Calculated properties

1. LiCuIn2O4 (P-3m1), element: Li: a learned potential, harmonic, at constant volume, on a structure that the potential relaxed and DFT didn't harmonic heat capacity at 298 K by a learned potential 160.0 J/(mol K)